Calculated properties

Within DFT-r2SCAN, lithiated spinel TiLiO2 is found to have a unit cell volume of 576.6 Å³, a number of formula units Z of 16 and a volume per atom of 9.010 Å³. orthorhombic ScOBr (Pmmn) was studied in r²SCAN+D4, where its unit cell volume equals 122.2 Å³ and its number of atoms in the cell equals 6. Within PET-OMAD-S (machine-learned potential), monoclinic Sc2GaN3 (scandium gallium nitride) (P2_1/m) is found to have a volume of the conventional unit cell of 127.0 Å³, a number of atoms in the cell of 12 and a volume per atom of 10.59 Å³. orthorhombic TiCoSi (titanium cobalt silicide) (Pnma) was studied in DFT-HSE06, where its conventional cell volume (12 atoms) equals 151.6 Å³.